DFT results

| compound | symmetry | system | method | volume [Å³/atom] |
|---|---|---|---|---|
| TiPt2S6 (titanium platinum sulfide) | R-3, no. 148 | at a pressure of 3 GPa | PET-OMat-S+D3(BJ) (machine-learned potential) | 17.2 |